Calculated properties

According to DFT (PBEsol), wurtzite ZnS ((0001) biaxial strain, ε = +0.75%) has a lowest Γ-point phonon frequency excluding acoustic modes (imaginary reported as negative) of 69.12 1/cm, a Tr(κL)/3 at room temperature of 39.83 W/m·K, a κL perpendicular to c at room temperature of 39.85 W/m·K, a κL,c(300 K) of 39.81 W/m·K and an isotropic average of the lattice thermal conductivity tensor at room temperature in the absence of isotopic disorder of 45.03 W/m·K. As measured, unstrained ZnS (F-43m) has a thermal conductivity of 27 W/(m K) (m-ZnS grade). As measured, unstrained ZnS (sphalerite, F-43m) has a thermal conductivity of 26.6 W/(m K). As measured, unstrained ZnS (wurtzite, P63mc) has a thermal conductivity of 27 W/(m K) (in the basal plane).
At the PET-OMAD-S (machine-learned potential) level, K4BrF3 in Pm-3m (remark: doubtful: the cell and its end members may not have kept one structure) shows an alloy formation enthalpy from the Fm-3m parent compounds KF and KBr of 158.5 meV/atom.
At the r²SCAN+U level, Mg4Ni3O5(OH)2F2 in P3m1 shows a density ρ of 4.11 g/cm3 and an E_compound − E_competing phases of 33 meV/atom.
According to r²SCAN+rVV10, ThN2H2 in P2_1/m has a net magnetization of 0.0 μ_B/atom.